Simulation summary

With r2SCAN+U, we obtain for Mn2ScO6 (space group P-31m) a number of electrons in occupied 3d states per Mn atom of 4.7, an EF-referenced center of mass of the occupied Mn 3d partial DOS of -4.09 eV, a number of electrons in occupied 3d states per Sc atom of 1.1, an EF-referenced center of mass of the occupied Sc 3d partial DOS of -3.20 eV, a number of electrons in occupied 2p states per O atom of 4.9 and an EF-referenced center of mass of the occupied O 2p partial DOS of -2.87 eV.
With r2SCAN, we obtain for intermetallic Pd₂CuHg(102) (space group P4/mmm, no. 123) an electron work function of 4.74 eV.
Calculations on non-crystalline Si-La-Ti-Zr-O (cation ratio Si:La:Ti:Zr = 65:18:11:6) with r2SCAN+rVV10 (remark: a learned potential made the glass; this method failed its lab check; its conductivities tend to be low) yield a κAF(600 K) of 0.841 W m⁻¹ K⁻¹.
With LAK, we obtain for the (110) surface plane of magnesium lanthanum oxide MgLa₂O₄ (space group Cmce, no. 64) (film thickness 10.0 Å) a surface IP of 4.95 eV.
Calculations on MoSiC2 (space group P-4m2) (at 2.5 GPa) with r2SCAN yield a theoretical energy gap of 0.00 eV.
Calculations on HfS₃Se₅Sn₃ (space group P3m1, no. 156) with SevenNet-0+D3(BJ) (machine-learned potential) yield an elastic tensor component C44 of 6.69 GPa and a Poisson's ratio from the Hill-averaged bulk and shear moduli of 0.300.
Calculations on the potassium tin antimonide KSnSb (space group P6₃mc, no. 186) with r2SCAN+rVV10 shifted to the HSE06 gap yield a static refractive index n(0) of 3.22, a high-frequency dielectric constant of 10.3, a n at 589 nm of 4.41, a double refraction at long wavelengths of 0.474, a 589 nm birefringence of 1.421 and a direct optical absorption onset E_onset at 1 μm⁻¹ of 1.35 eV.
With r2SCAN, we obtain for the magnesium platinum germanide Mg₃Pt₁₂Ge (space group P4/mmm, no. 123) a reflectivity at 450 nm of 61 %, a reflectivity at 550 nm of 66 %, a reflectivity at 633 nm of 64 % and a reflectivity at 650 nm of 63 %.
Calculations on Sc3NiGa2Al3 (space group P-62m) with TM yield a density of states N(E) averaged over approximately EF ± 0.2 eV of 0.300 states/eV per atom.
With r2SCAN, we obtain for CsPuWO6 (space group Imma) a volume per atom of 17.1 Å³/atom.
With MEAM (force field), we obtain for intermetallic TiPd₂ (space group I4/mmm, no. 139) (-3% [100] uniaxial strain) an elastic strain energy of 2.089 meV per atom and a uniaxial tensile stress (negative in compression) of -0.917 GPa.
Calculations on O₆PuRbSe (space group P1, no. 1) with r2SCAN yield a volume per atom of 19.7 Å³/atom.
Calculations on Cu3Au-type HfIr₃ with LDA yield a wavenumber of the lowest-lying optical phonon at the Brillouin zone centre (negative if imaginary) of 136.0 cm⁻¹.
With r2SCAN, we obtain for intermetallic LaY₃Co (space group C2/m, no. 12) a resistivity × MFP, worst axis of 34.0 ×10⁻¹⁶ Ω m² and a transport spin polarization of -10 %.
Calculations on ScMg3Cu4 (space group P4/mmm) with r2SCAN yield an intraband plasma frequency of 6.10 eV, an rms electron group velocity at EF of 7.17 ×10⁵ m/s, a bulk resistivity × electron mean free path of 9.85 ×10⁻¹⁶ Ω m², a ħω_p,min of 5.98 eV, an ωp,max of 6.32 eV and a figure of merit ρλ along the optimal transport axis of 8.84 ×10⁻¹⁶ Ω m².
With r2SCAN, we obtain for intermetallic CePd₂Ga₃ (space group P6/mmm, no. 191) a λ_dip (reflectance) of 420 nm and a reflectivity at the dip of 38 %.